Simulation summary

Mo2Rh3Pt3 in Pm by DFT-r2SCAN -> K0 290 GPa